We ran r2SCANh on HgTa4O11 (C2/c, no. 15) and found that its unit cell volume (Z = 4) is 785.3 Å³.
We ran r2SCAN+rVV10 on TaMnIrAl (F-43m, no. 216) and found that its unit cell volume (16 atoms) is 223.0 Å³ and its volume per atom is 13.94 Å³.
We ran r2SCAN on Ti2CuAl5 (P4/mmm, no. 123) and found that its unit cell volume (Z = 1) is 119.6 Å³.
When PoSe2 (C2/m, no. 12) is calculated with vdW-DF2, the unit cell volume is 402.0 Å³ and the number of formula units Z is 4.
When Ni6Zn2B (Fm-3m, no. 225) is calculated with r2SCAN, the unit cell volume (36 atoms) is 383.8 Å³.
When Na4CuAuSb2 (Pnnm, no. 58) is calculated with r2SCAN+rVV10, the unit cell volume (Z = 2) is 390.6 Å³.
We ran r2SCAN on PdBe2 (Fd-3m) and found that its unit cell volume (Z = 8) is 240.0 Å³.
We ran optB88-vdW on TaNbO5 (Pm, no. 6) and found that its unit cell volume is 98.33 Å³ and its number of atoms in the cell is 7.
When ordered Zn0.5Hg0.5S0.25Se0.25Te0.5 (Fmm2, no. 42) is calculated with AM05, the unit cell volume (32 atoms) is 883.4 Å³ and the volume per atom is 27.61 Å³.
When ScNb2B6 (P6/mmm, no. 191) is calculated with r2SCAN+rVV10, the unit cell volume is 84.72 Å³ and the number of formula units Z is 1.
When Rb2LiUBr6 (Fm-3m) is calculated with r2SCAN+U, the unit cell volume (Z = 4) is 1402 Å³.
We ran SevenNet-l3i5 (machine-learned potential) on Hf2TiVN2 (Pm, no. 6) and found that its unit cell volume is 80.29 Å³ and its number of formula units Z is 1.
We ran r2SCAN+rVV10 on Ti2O3 (P-4m2, no. 115) and found that its unit cell volume is 45.55 Å³, its number of atoms in the cell is 5 and its volume per atom is 9.110 Å³.
When Zr2In (Cmcm, no. 63) is calculated with N12, the unit cell volume is 262.4 Å³ and the number of formula units Z is 4.
When wurtzite BeSe is calculated with PBEsol, the unit cell volume is 67.76 Å³ and the number of formula units Z is 2.
We ran EAM (force field) on CoPd8 (I4/mmm, no. 139) and found that its unit cell volume (18 atoms) is 258.8 Å³.
We ran r2SCAN on V3MoCo3Al (P-6m2, no. 187) and found that its unit cell volume is 99.63 Å³ and its number of formula units Z is 1.
When BaSi2O2N2 (Cmc21, no. 36) is calculated with r2SCAN+rVV10, the unit cell volume is 366.8 Å³, the number of atoms in the cell is 28 and the volume per atom is 13.10 Å³.
When Hf2VMoGa2 (P-4m2, no. 115) is calculated with HSE06, the unit cell volume is 101.9 Å³ and the number of formula units Z is 1.
We ran PET-OMAD-S (machine-learned potential) on Ti3Al5 (Pmmm, no. 47) and found that its unit cell volume (8 atoms) is 125.0 Å³.
When ZnBeO2 (P41212) is calculated with HSE06, the unit cell volume is 149.1 Å³, the number of formula units Z is 4 and the volume per atom is 9.320 Å³.
When Sc3Ni3Li2ZnAl3 (Imm2, no. 44) is calculated with PET-OMat-S (machine-learned potential), the unit cell volume (Z = 2) is 355.0 Å³.
When NiHfSe2 (P3m1, no. 156) is calculated with r2SCAN, the unit cell volume (4 atoms) is 77.16 Å³.
When YSeS (P1) is calculated with r2SCAN, the unit cell volume is 148.8 Å³ and the number of formula units Z is 2.